Computed values

formula & space group & theory & remark & result \\
\hline
Mn2IrSn & F-43m & PBEsol & not the ground state & total spin moment per formula unit 6.24 μB \\
alpha-ferric oxide & R-3c, rhombohedral & HSEsol & in its own antiferromagnetic order & net magnetic moment 0.00 μB/formula unit \\
Cs12BaI14 & R-3 & r2SCAN & - & net magnetic moment per formula unit 0.00 μB \\
Ag2GdIn & Pm-3m, cubic & PBEsol & another spin order may be lower & net magnetic moment 7.32 μB/formula unit \\
CoKNi2O6 & Cmcm, orthorhombic & r2SCAN+U & - & total magnetic moment 0.00 μB/formula unit \\
AuFeO3 & Cm, monoclinic & r2SCAN & - & total spin moment per formula unit 0.12 μB \\
Fe6Ge4Sc & R-3m, rhombohedral & PBEsol & not the ground state & magnetic moment 9.91 μB per formula unit \\
Be2CO4 & I-42d, tetragonal & PBE & - & net moment per formula unit 0.00 μB \\
β-cadmium indium selenide & I-4, tetragonal & HSE06+D3 & - & total magnetic moment per formula unit 0.00 μB \\
cesium germanium bromide (CsGeBr3) & P4mm, tetragonal & r2SCAN+rVV10 & - & magnetic moment 0.00 μB/formula unit \\
ReRu2Al3Ge2 & P-4n2 & r2SCAN & the magnetic order is undecided & magnetic moment per formula unit 0.81 μB \\
GeMn3 & Pm-3m, cubic & PBE & other calculations of this phase find no net moment & net moment per formula unit 5.07 μB \\
Al2Hf5Mo & R-3m, rhombohedral & r2SCAN & - & magnetic moment 0.00 μB per formula unit \\
GdAuBi & P63/mmc & r2SCAN & - & net magnetic moment 0.00 μB per formula unit \\
Ga2Se3 & C2/m & HSE06 & - & net magnetic moment per formula unit 0.00 μB \\
Ge5Si11 & P1, triclinic & r2SCANh & - & net moment 0.00 μB per formula unit \\